Calculated properties

SevenNet-l3i5 (machine-learned potential) gives TiRuO₃ (space group Cc) a volume of the unit cell (20 atoms) of 208.6 Å³.

r²SCAN gives CaYSe2 (space group R-3m) a volume of the unit cell (hexagonal axes) of 296.8 Å³, a number of formula units Z of 3 and a volume per atom of 24.73 Å³.

PW91 gives khatyrkite (Al₂Cu) a volume of the unit cell (12 atoms) of 180.8 Å³ and a volume per atom of 15.06 Å³.

MS0 gives OsIr₇ (space group Fm3̄m) a volume of the unit cell of 440.1 Å³ and a number of atoms in the cell of 32.

PET-OMat-S+D3(BJ) (machine-learned potential) gives IBr₃Cl₄ (space group Pm) a volume of the unit cell (Z = 1) of 263.0 Å³.

PBEsol predicts that Sr2SiS4 (space group Ama2) has a volume of the unit cell of 683.8 Å³, a number of formula units Z of 4 and a volume per atom of 24.42 Å³.

PBEsol predicts that defect stannite ZnIn2Se4 (space group I-42m) has a volume of the unit cell of 372.4 Å³ and a number of atoms in the cell of 14.

PBEsol gives CdN₂ (space group P6/mmm) a volume of the unit cell of 50.91 Å³ and a number of atoms in the cell of 3.